Computed values

* MgMnIn4S8 [R3m]: GGA-PBEsol enthalpy of formation -0.71 eV atom⁻¹
* Sc3GeSe2 [Immm]: r2SCAN meta-GGA enthalpy of formation -1.60 eV atom⁻¹
* LiCdCl3 [P21/m]: r2SCAN meta-GGA enthalpy of formation -1.64 eV atom⁻¹
* SrMg6In2 [P4/mmm]: MS-B86bl enthalpy of formation -0.16 eV atom⁻¹
* Sc4CN [P2/m]: optB86b-vdW (remark: doubtful: it includes the strain energy of another functional's geometry) enthalpy of formation -0.95 eV atom⁻¹
* caesium antimony bromide [P-3m1]: BLYP enthalpy of formation -1.23 eV atom⁻¹
* Th2N2Se [P-3m1]: LDA+SOC enthalpy of formation -2.13 eV atom⁻¹
* Sr7Cu16FeO24 [Cm]: r2SCAN+U enthalpy of formation -1.49 eV atom⁻¹
* NaZnFeO3 [Cc]: r2SCAN meta-GGA enthalpy of formation -1.71 eV atom⁻¹
* Cu2ZnSi0.75Sn0.25S4 [Pmn21], random alloy: r2SCAN meta-GGA enthalpy of formation -0.64 eV atom⁻¹
* Sr3CdBr6Cl2 [C2/m]: r2SCAN+rVV10 enthalpy of formation -2.13 eV atom⁻¹
* Ba3Au4Sb4 [C2/m]: r2SCAN+rVV10 enthalpy of formation -0.84 eV atom⁻¹
* C15H14FeO4 [Cc]: r2SCAN+rVV10 enthalpy of formation -0.23 eV atom⁻¹
* MoPdPt14 [P4/mmm]: r2SCAN meta-GGA enthalpy of formation -0.10 eV atom⁻¹
* MgCdSnCl6 [P-31c]: r2SCAN+rVV10 enthalpy of formation -1.59 eV atom⁻¹
* SrSnS2 [Pm]: r2SCAN+rVV10 enthalpy of formation -1.50 eV atom⁻¹
* CuSbS [Pmn21]: PET-OMat-S (machine-learned potential) enthalpy of formation -0.09 eV atom⁻¹
* TiNbZn2 [P4/mmm]: r2SCAN+D3(BJ) enthalpy of formation -0.21 eV atom⁻¹
* RbK2P [Fm-3m]: PET-MAD-S 1.6 (machine-learned potential) enthalpy of formation -0.31 eV atom⁻¹
* CuAgPO3 [Pc]: r2SCAN meta-GGA enthalpy of formation -1.28 eV atom⁻¹
* bismuth selenide chloride [P63mc]: optPBE-vdW enthalpy of formation -0.77 eV atom⁻¹
* Ga2AsBi [I-42d]: r2SCAN+D4 (remark: doubtful: it includes the strain energy of another functional's geometry) enthalpy of formation -0.19 eV atom⁻¹
* ordered Mg0.5Zn0.5Lu [P4/mmm]: vdW-DF2 enthalpy of formation -0.18 eV atom⁻¹
* Cu2SnTaTe5 [P21/m]: r2SCAN+rVV10 enthalpy of formation -0.24 eV atom⁻¹